Calculated properties

half-Heusler ScPtSb
functional: HSE06
total spin moment: 0.00 μB/formula unit

Zn$_2$TeSe (space group I-42d)
functional: HSE06+D3
total spin moment: 0.00 μB/formula unit

CoAlNO (space group Pmc21)
functional: TASK
remark: not the ground state
total spin moment: 3.0 μB/formula unit

SrCa(TeO$_3$)$_2$ (space group P2$_1$/m)
functional: r²SCAN
total spin moment: 0.00 μB/formula unit

CaCrP$_2$O$_7$ (space group P-1)
functional: r2SCAN+U
total spin moment: 0.00 μB/formula unit

K$_2$Ta$_2$WO$_9$ (space group P31m)
functional: r²SCAN
total spin moment: 0.00 μB/formula unit

NaW$_2$N$_3$ (space group P6$_3$/mmc)
functional: r²SCAN
total spin moment: 0.00 μB/formula unit

Rb$_2$VF$_4$ (space group I4/mmm)
functional: r²SCAN
total spin moment: 0.00 μB/formula unit

HgW2SeS3 (space group P2/m)
functional: r²SCAN
total spin moment: 0.00 μB/formula unit

Ir$_3$Co$_5$ (space group Cmm2)
functional: PW91
remark: another spin order may be lower
total spin moment: 5.92 μB/formula unit

HfCoNi$_4$ (space group F-43m)
functional: r²SCAN
total spin moment: 2.61 μB/formula unit

Mn$_2$PBr (space group Cm)
functional: HSE06
total spin moment: 0.00 μB/formula unit

Rb$_3$TeF (space group Pm-3m)
functional: r2SCAN+rVV10
total spin moment: 0.00 μB/formula unit

Mn4Fe2Ga3 (space group C2/m)
functional: r²SCAN
total spin moment: 18.74 μB/formula unit

Pt$_8$In$_2$B (space group P4/mmm)
functional: r²SCAN
total spin moment: 0.00 μB/formula unit

ZrVS$_3$Te (space group P3m1)
functional: rVV10
remark: another spin order may be lower
total spin moment: 1.16 μB/formula unit

ErCoB$_2$ (space group Pnma)
functional: r²SCAN
remark: 4f moments left out
total spin moment: 0.00 μB/formula unit

Sc$_4$Ni$_2$PdAu (space group R-3m)
functional: r²SCAN
total spin moment: 0.00 μB/formula unit

Be$_{11}$NiSe$_{12}$ (space group Fdd2)
functional: r2SCANh
total spin moment: 0.00 μB/formula unit

Ni5Pd (space group P4/mmm)
functional: r2SCAN+rVV10
remark: another spin order may be lower
total spin moment: 3.96 μB/formula unit

Fe3B2 (space group P4/mbm)
functional: r²SCAN
total spin moment: 7.2 μB/formula unit

BaCaMgCd$_6$P$_6$ (space group P312)
functional: r²SCAN
total spin moment: 0.00 μB/formula unit

Pt$_{12}$CoNi$_2$ (space group I4/m)
functional: TASK
remark: another spin order may be lower
total spin moment: 9.32 μB/formula unit

Mn$_2$SnO$_6$ (space group C2/m)
functional: r2SCAN+U
total spin moment: 6.00 μB/formula unit

Cs5Cd2Tl11 (space group Cm)
functional: r2SCAN+rVV10
total spin moment: 0.00 μB/formula unit

MnFe$_2$Pd$_4$Ni$_5$ (space group Pmmm)
functional: PBEsol
remark: another spin order may be lower
total spin moment: 14.20 μB/formula unit

MnWO4 (space group No. 13)
functional: PBEsol
remark: not the ground state
total spin moment: 5.00 μB/formula unit

Ruddlesden-Popper SrLa$_2$Al$_2$O$_7$
functional: HSE06
total spin moment: 0.00 μB/formula unit

cubic Heusler Mn$_3$Ge
functional: LDA
remark: doubtful; another spin order may be lower
total spin moment: 1.14 μB/formula unit

PbCdTe$_2$ (space group R-3m)
functional: r2SCAN+rVV10
total spin moment: 0.00 μB/formula unit

Ba$_2$Sb (space group I4/mmm)
functional: r2SCAN+rVV10
remark: the magnetic order is undecided
total spin moment: 0.00 μB/formula unit

Fe$_7$Pd (space group Im-3m)
functional: r2SCAN+SOC
total spin moment: 19.79 μB/formula unit